crystal  space group  theory  result
Sc2ZnIn3  Fmmm  r²SCAN  EFG V_zz (Zn) 3.41 ×10²¹ V/m²; asymmetry parameter of the electric field gradient at Zn 0.02; unsigned quadrupole coupling constant (QCC) of Zn 10.1 MHz; highest nuclear quadrupole resonance frequency of zinc 3.02 MHz
RhS₂H  R3m, rhombohedral  r²SCAN+rVV10  EFG V_zz (Rh) 4.52 ×10²¹ V/m²; asymmetry parameter of the electric field gradient at Rh 0.00; EFG V_zz (H) 1.26 ×10²¹ V/m²; asymmetry parameter of the electric field gradient at H 0.00; unsigned quadrupole coupling constant (QCC) of H 0.087 MHz; highest nuclear quadrupole resonance frequency of hydrogen 0.065 MHz
SrAsF₇  P1̄, triclinic  r²SCAN  EFG V_zz (Sr) 7.61 ×10²¹ V/m²; asymmetry parameter of the electric field gradient at Sr 0.43; unsigned quadrupole coupling constant (QCC) of Sr 56.2 MHz; highest nuclear quadrupole resonance frequency of strontium 9.22 MHz; EFG V_zz (As) -3.64 ×10²¹ V/m²; asymmetry parameter of the electric field gradient at As 0.06
ULa₂Ba₃As₆  C2/m, monoclinic  r²SCAN+rVV10  EFG V_zz (La) 3.84 ×10²¹ V/m²; asymmetry parameter of the electric field gradient at La 0.06; unsigned quadrupole coupling constant (QCC) of La 19.2 MHz; highest nuclear quadrupole resonance frequency of lanthanum 4.10 MHz
Zn₉Cu₂Hf₃  Immm, orthorhombic  r²SCAN  EFG V_zz (Cu) -1.36 ×10²¹ V/m²; asymmetry parameter of the electric field gradient at Cu 0.16; unsigned quadrupole coupling constant (QCC) of Cu 7.23 MHz; highest nuclear quadrupole resonance frequency of copper 3.63 MHz
AgTe₃I  Pmna, orthorhombic  r²SCAN+rVV10  EFG V_zz (Ag) -3.50 ×10²¹ V/m²; asymmetry parameter of the electric field gradient at Ag 0.35; EFG V_zz (I) 22.9 ×10²¹ V/m²; asymmetry parameter of the electric field gradient at I 0.70; unsigned quadrupole coupling constant (QCC) of I 381 MHz; highest nuclear quadrupole resonance frequency of iodine 106 MHz
LaIrZn11  C2/m  r²SCAN  EFG V_zz (La) -10.8 ×10²¹ V/m²; asymmetry parameter of the electric field gradient at La 0.75; unsigned quadrupole coupling constant (QCC) of La 54.0 MHz; highest nuclear quadrupole resonance frequency of lanthanum 10.9 MHz
GdTeI  Pmmn  r²SCAN+rVV10  EFG V_zz (Gd) 3.10 ×10²¹ V/m²; asymmetry parameter of the electric field gradient at Gd 0.12; unsigned quadrupole coupling constant (QCC) of Gd 95.2 MHz; highest nuclear quadrupole resonance frequency of gadolinium 47.7 MHz; EFG V_zz (Te) 3.49 ×10²¹ V/m²; asymmetry parameter of the electric field gradient at Te 0.06